Calculated properties

When Ba$_2$CdHfO$_5$ (#62) is calculated with DFT-r2SCAN, the net moment per formula unit is 0.00 μB.
We ran r2SCAN+rVV10 on K$_4$FeTe$_3$ (#11) and found that its net moment per formula unit is 0.00 μB.
We ran DFT-r2SCAN on Ti$_3$CoC$_4$ (#65) and found that its magnetic moment per formula unit is 0.00 μB.
When Al$_{12}$O$_{17}$ (#63) is calculated with DFT-HSE06, the magnetic moment is 0.00 μB per formula unit.
We ran r2SCAN+rVV10 on Mn2CoN (P-6m2) (remark: doubtful: the run may have ended in a false, metastable or unconverged electronic or spin state; another spin order may be lower) and found that its total magnetic moment per formula unit is 3.73 μB.
When In3IBr2 (Cmcm) is calculated with r2SCAN+rVV10, the magnetic moment per formula unit is 0.00 μB.
When Tl$_7$Fe$_2$F$_{11}$ (#44) is calculated with r2SCAN+U, the total magnetic moment per formula unit is 0.00 μB.
We ran PBE0 on Ba$_4$CaCuSi$_8$B$_4$O$_{28}$ (#42) (remark: the magnetic order is undecided) and found that its magnetic moment is 1.00 μB/formula unit.
When K$_3$Fe$_8$F$_{24}$ (#221) is calculated with r2SCAN+U+rVV10, the magnetic moment is 3.00 μB/formula unit.
We ran DFT-r2SCAN on Sc$_2$TiN$_2$ (#71) and found that its magnetic moment per formula unit is 0.00 μB.
We ran r2SCAN+U on SrCaCu(PO$_4$)$_2$ (#8) and found that its magnetic moment is 0.00 μB/formula unit.
We ran HSE06+D3 on LiMg$_2$Cd$_2$AlTe$_6$ (#5) and found that its net magnetic moment per formula unit is 0.00 μB.